r²SCAN run on hexagonal Sr2PdGa3 in No. 191 finished: bulk modulus = 49 GPa
r2SCAN+U run on tetragonal Li6FeCl8 in No. 139 finished: mean atomic volume = 18.0 A^3/atom
r²SCAN run on In5Ga4 in C2/m finished: real part of the dielectric function at 633 nm = -40, imaginary part of the dielectric constant at a wavelength of 633 nm = 26
r²SCAN run on Ti4Ir5Ga in P4/mmm finished: average net Bader charge per Ti atom = 1.55 e, average net Bader charge per Ir atom = -1.40 e, average net Bader charge per Ga atom = 0.78 e
r²SCAN run on orthorhombic LiGeNbO5 in No. 62 finished: energy above hull (E_hull) = 5 meV atom⁻¹, E_coh = 5.69 eV per atom, mass per unit volume = 4.28 g/cm3
r²SCAN run on tetragonal Fe3Pt12Cu in No. 123 finished: DOS at the Fermi level (SOC included) = 0.70 per eV per atom, binding energy per atom relative to free atoms (SOC included) = 5.21 eV per atom
r²SCAN run on rhombohedral CaBiF6 in No. 148 finished: centroid of the Ca-projected phonon DOS = 224 cm^-1, centroid of the Bi-projected phonon DOS = 123 cm^-1, centroid of the F-projected phonon DOS = 231 cm^-1
r²SCAN run on Sr2Cu4Al5 in Fmmm finished: modulus of the copper nuclear quadrupole coupling e²Qq/h = 10.2 MHz, highest Cu NQR frequency = 5.44 MHz